Compound	Space group	Theory	Result
Ba$_2$Ga$_3$Al	No. 69	r2SCAN	field gradient Vzz (Al) 1.17 ×10²¹ V/m²; field gradient's asymmetry (Al) 0.06; quadrupole coupling size (Al) 4.13 MHz; highest NQR line (Al) 1.24 MHz
NiZr$_4$(PO$_4$)$_6$	No. 7	r²SCAN+U	field gradient Vzz (Ni) -7.65 ×10²¹ V/m²; field gradient's asymmetry (Ni) 0.35; quadrupole coupling size (Ni) 30.0 MHz; highest NQR line (Ni) 15.3 MHz
C$_4$H$_8$N$_2$O	No. 14	r²SCAN+rVV10	field gradient Vzz (O) -12.1 ×10²¹ V/m²; field gradient's asymmetry (O) 0.91; quadrupole coupling size (O) 7.52 MHz; highest NQR line (O) 2.02 MHz
Nb6CrGa2	P-62m	r2SCAN	field gradient Vzz (Cr) 4.65 ×10²¹ V/m²; field gradient's asymmetry (Cr) 0.00; quadrupole coupling size (Cr) 16.9 MHz; highest NQR line (Cr) 8.44 MHz; field gradient Vzz (Ga) 6.70 ×10²¹ V/m²; field gradient's asymmetry (Ga) 0.00
Sr2HfO4	I41/acd	r2SCAN	field gradient Vzz (Sr) -9.60 ×10²¹ V/m²; field gradient's asymmetry (Sr) 0.66; quadrupole coupling size (Sr) 70.8 MHz; highest NQR line (Sr) 11.4 MHz; field gradient Vzz (Hf) 4.39 ×10²¹ V/m²; field gradient's asymmetry (Hf) 0.00
Rb$_2$TlVSe$_4$	No. 121	r²SCAN+rVV10	field gradient Vzz (V) -3.07 ×10²¹ V/m²; field gradient's asymmetry (V) 0.00; quadrupole coupling size (V) 3.87 MHz; highest NQR line (V) 0.828 MHz; field gradient Vzz (Se) 7.57 ×10²¹ V/m²; field gradient's asymmetry (Se) 0.49
Zr$_6$Zn$_6$N	No. 227	r2SCAN	field gradient Vzz (Zr) 8.03 ×10²¹ V/m²; field gradient's asymmetry (Zr) 0.36; quadrupole coupling size (Zr) 34.2 MHz; highest NQR line (Zr) 10.0 MHz; field gradient Vzz (N) 0.00 ×10²¹ V/m²
YAu$_3$	No. 59	r2SCAN	field gradient Vzz (Y) -1.35 ×10²¹ V/m²; field gradient's asymmetry (Y) 0.86
FeCo4Ge	C2/m	r2SCAN	field gradient Vzz (Fe) 3.11 ×10²¹ V/m²; field gradient's asymmetry (Fe) 0.22; field gradient Vzz (Ge) 4.49 ×10²¹ V/m²; field gradient's asymmetry (Ge) 0.47; quadrupole coupling size (Ge) 21.3 MHz; highest NQR line (Ge) 3.49 MHz
Ti$_{12}$Al$_3$Sn	No. 47	r2SCAN	field gradient Vzz (Sn) 1.71 ×10²¹ V/m²; field gradient's asymmetry (Sn) 0.27
ScMnCoGe$_2$	No. 119	r2SCAN	field gradient Vzz (Sc) -0.28 ×10²¹ V/m²; field gradient's asymmetry (Sc) 0.00; quadrupole coupling size (Sc) 1.50 MHz; highest NQR line (Sc) 0.321 MHz; field gradient Vzz (Mn) 1.54 ×10²¹ V/m²; field gradient's asymmetry (Mn) 0.00
Rb$_2$CdZn$_2$O$_4$	No. 12	r2SCAN	field gradient Vzz (Rb) 3.90 ×10²¹ V/m²; field gradient's asymmetry (Rb) 0.96; quadrupole coupling size (Rb) 12.6 MHz; highest NQR line (Rb) 7.18 MHz; field gradient Vzz (Cd) 24.8 ×10²¹ V/m²; field gradient's asymmetry (Cd) 0.20
K3VTe2Se2	Fmm2	r²SCAN+rVV10	field gradient Vzz (Se) -3.24 ×10²¹ V/m²; field gradient's asymmetry (Se) 0.24
HfZrCTe	No. 187	r2SCAN	field gradient Vzz (Hf) 9.14 ×10²¹ V/m²; field gradient's asymmetry (Hf) 0.00; quadrupole coupling size (Hf) 745 MHz; highest NQR line (Hf) 160 MHz; field gradient Vzz (Zr) 2.75 ×10²¹ V/m²; field gradient's asymmetry (Zr) 0.00
PbN2Cl2	C2/m	r²SCAN+rVV10	field gradient Vzz (Cl) -2.44 ×10²¹ V/m²; field gradient's asymmetry (Cl) 0.06; quadrupole coupling size (Cl) 4.82 MHz; highest NQR line (Cl) 2.41 MHz
CsTl3Br4	Cmmm	r²SCAN+rVV10	field gradient Vzz (Cs) 1.99 ×10²¹ V/m²; field gradient's asymmetry (Cs) 0.75; quadrupole coupling size (Cs) 0.165 MHz; highest NQR line (Cs) 0.033 MHz
Ca2GaNbO6	P21/c	r2SCAN	field gradient Vzz (Ca) -2.13 ×10²¹ V/m²; field gradient's asymmetry (Ca) 0.30; quadrupole coupling size (Ca) 2.10 MHz; highest NQR line (Ca) 0.446 MHz; field gradient Vzz (Ga) -0.64 ×10²¹ V/m²; field gradient's asymmetry (Ga) 0.34
KAgZnCl$_4$	No. 11	r²SCAN+rVV10	field gradient Vzz (K) -1.10 ×10²¹ V/m²; field gradient's asymmetry (K) 0.12; quadrupole coupling size (K) 1.61 MHz; highest NQR line (K) 0.805 MHz; field gradient Vzz (Ag) -5.54 ×10²¹ V/m²; field gradient's asymmetry (Ag) 0.30
NpNbO$_4$	No. 15	r²SCAN+U	field gradient Vzz (Nb) -10.6 ×10²¹ V/m²; field gradient's asymmetry (Nb) 0.09; quadrupole coupling size (Nb) 81.9 MHz; highest NQR line (Nb) 13.6 MHz
Sr$_2$MnPt$_3$Sn$_4$	No. 115	r2SCAN	field gradient Vzz (Sr) 2.09 ×10²¹ V/m²; field gradient's asymmetry (Sr) 0.15; quadrupole coupling size (Sr) 15.4 MHz; highest NQR line (Sr) 2.56 MHz; field gradient Vzz (Mn) 0.29 ×10²¹ V/m²; field gradient's asymmetry (Mn) 0.00
GdPdIn$_2$	No. 63	r2SCAN	field gradient Vzz (Gd) 9.26 ×10²¹ V/m²; field gradient's asymmetry (Gd) 0.73; quadrupole coupling size (Gd) 284 MHz; highest NQR line (Gd) 154 MHz; field gradient Vzz (Pd) -3.96 ×10²¹ V/m²; field gradient's asymmetry (Pd) 0.08
NiRh$_4$CuGa$_2$	No. 123	r2SCAN	field gradient Vzz (Cu) 0.46 ×10²¹ V/m²; field gradient's asymmetry (Cu) 0.00; quadrupole coupling size (Cu) 2.44 MHz; highest NQR line (Cu) 1.22 MHz
LaMgIr$_2$Ge$_2$	No. 164	r2SCAN	field gradient Vzz (La) -7.10 ×10²¹ V/m²; field gradient's asymmetry (La) 0.00; quadrupole coupling size (La) 35.4 MHz; highest NQR line (La) 7.58 MHz; field gradient Vzz (Mg) 0.71 ×10²¹ V/m²; field gradient's asymmetry (Mg) 0.00
KCdMnCl6	C2/c	r²SCAN+U+rVV10	field gradient Vzz (Mn) -3.82 ×10²¹ V/m²; field gradient's asymmetry (Mn) 0.08; quadrupole coupling size (Mn) 30.5 MHz; highest NQR line (Mn) 9.13 MHz